BaIn$_2$Se$_2$S$_2$ (space group Cccm) by r²SCAN+rVV10 → V$_{zz}$ at the Ba nucleus 4.90 ×10²¹ V/m², EFG asymmetry parameter η at the Ba site 0.29, Ba quadrupolar coupling constant C$_Q$ (absolute value) 27.9 MHz, highest-frequency Ba NQR line 14.2 MHz, V$_{zz}$ at the In nucleus -7.91 ×10²¹ V/m², EFG asymmetry parameter η at the In site 0.34
Cu$_3$ZnAl$_2$ (space group P4/mmm) by HISS → minimum optical phonon frequency ω$_{min}$ at the Γ point (imaginary modes negative) 109.4 cm^-1
Gd3SbO7 (space group Cmcm) by r2SCAN meta-GGA → shear elastic modulus 89.3 GPa, tensile modulus 227 GPa, Poisson ratio 0.27, crystal density 7.77 g/cm3, B 164 GPa, universal elastic anisotropy index 0.05
ZrPd$_2$Au (space group Pmmn) by r2SCAN meta-GGA → unscreened plasma energy of the conduction electrons 4.59 eV, smallest principal value of unscreened ħω_p 3.71 eV, lowest bulk plasmon energy 12.20 eV, total solar absorptance of an opaque surface 47 %, visible light transmittance of a 10 nm film 21 %, width of the hyperbolic frequency range 0.00 eV
ScNi/AlGaN$_2$(000-1) by r²SCAN with HSE06 band edges (remark: this method failed its lab check) → p-type barrier height 3.07 eV
Rb3K3MgCl8 (space group R-3m) by r²SCAN+rVV10 shifted to the HSE06 gap → direct absorption edge (α = 1 μm⁻¹) 6.16 eV, calculated absorption onset relative to the band gap 0.07 eV, direct absorption edge (α = 10 μm⁻¹) 7.61 eV, linear absorption coefficient (direct transitions, 589 nm) 0.00 per μm, theoretical maximum power conversion efficiency of a 0.5 μm thick solar cell from direct absorption 0.0 %
FeIr$_2$ (space group Immm), neutral missing Ir atom (VIr) by r2SCAN meta-GGA → vacancy-induced Δμ$_{tot}$ 0.79 Bohr magnetons
Mn6Ni5Cu25 (space group P4/mmm) by r2SCAN meta-GGA → B$_0$ 155 GPa
Ba2CuO2Cl (space group R-3m), holes by HSE06 + SOC (remark: The holes are so heavy that they may hop rather than move in bands, which the calculation assumes) → highest power factor normalised by the relaxation time at 300 K 16 ×10¹⁰ W/(m K² s), highest power factor normalised by the relaxation time at 600 K 20 ×10¹⁰ W/(m K² s), highest power factor normalised by the relaxation time at 900 K 20 ×10¹⁰ W/(m K² s)
Ca2Ag3TaO6 (space group C2/m) by r2SCAN meta-GGA (remark: without LO-TO splitting) → highest phonon wavenumber at q = 0 (without LO–TO splitting) 743 cm^-1
Sr$_2$RuRhGe$_2$ (space group P-4m2) by r2SCAN meta-GGA → D(E$_F$) 0.55 per eV per atom
AlCo$_3$Ge$_2$ (space group P6/mmm) by r²SCAN+rVV10 → calculated bandgap 0.00 eV
ZnIn$_2$Sn (space group P4/mmm) by r2SCAN meta-GGA → mean ε2 over 800–2500 nm (interband only, no Drude term) 46
Ba2Pt3IrO12 (space group C2/m) by r2SCAN meta-GGA → unsigned on-site spin magnetic moment (Ir, w/ SOC) 0.28 Bohr magnetons
cesium chloride, Cs vacancy migration, CsCl-type, singly negative by CCSD(T) embedded in RPA+ (remark: not checked against measurements) → barrier height for a single migration step of 4.14 Å (shortest jump length) 0.37 eV
Ag2CdSnSe4 (space group I-42m) by rev-vdW-DF2 → enthalpy of formation -0.28 eV per atom; vs experiment: Ag2CdSnSe4 (orthorhombic, Cmc21): formation enthalpy -0.3897 eV/atom (298 K, EMF)